* Sr2MoO5 (P2_1/c, #14): r2SCAN meta-GGA crystallographic density D_x 5.28 g/cc, energy relative to competing phases 3 meV per atom, E_coh 5.76 eV atom⁻¹
* amorphous Si0.63Li0.25Na0.12O1.45: r2SCAN+rVV10 (remark: a learned potential made the glass) mass density ρ_m 2.30 g/cc
* ZnSnGeO5 (Pnnm, #58): r2SCAN meta-GGA crystallographic density D_x 5.09 g/cc, energy relative to competing phases 99 meV per atom, E_coh 4.56 eV atom⁻¹
* Fe6SnSi (P4/mmm, #123): r2SCAN meta-GGA crystallographic density D_x 7.91 g/cc
* CrV3P4 (Pm, #6): DFT (PBEsol) crystallographic density D_x 5.404 g/cc, mean nearest-neighbour distance 2.313 Å, length of lattice vector a 5.393 Å, lattice parameter b 3.091 Å, c 6.059 Å, lattice parameter β (conventional cell) 90.27 °
* amorphous Sn62In21Ga17 oxide: r2SCAN+rVV10 (remark: a learned potential made the glass) dens. 6.524 g/cc, E-modulus 136.108 GPa, mean cationic coordination number ⟨CN⟩ 5.676, mean bond length ⟨d⟩ 2.064 Å, formation energy per atom -1.802 eV atom⁻¹
* Ir2SiO6 (P21): r2SCAN meta-GGA crystallographic density D_x 9.60 g/cc, energy relative to competing phases 85 meV per atom, E_coh 5.55 eV atom⁻¹, DOS at E_F 0.30 per eV per atom
* Y2Au5F21 (P2/c): r2SCAN meta-GGA crystallographic density D_x 6.10 g/cc
* Fe5Al6 (I4/mmm, #139): r2SCAN meta-GGA crystallographic density D_x 5.42 g/cc, energy relative to competing phases 53 meV per atom, E_coh 4.28 eV atom⁻¹, DOS at E_F 0.36 per eV per atom
* Zn3InAlN4 (Pc, #7): r2SCAN meta-GGA crystallographic density D_x 5.97 g/cc, energy relative to competing phases 43 meV per atom, E_coh 3.64 eV atom⁻¹
* amorphous La0.5Nb0.37Ta0.13O2: r2SCAN+rVV10 (remark: a learned potential made the glass) mass density ρ_m 6.02 g/cc
* Ba4Pd3Ga (Pmm2, #25): r2SCAN meta-GGA crystallographic density D_x 6.03 g/cc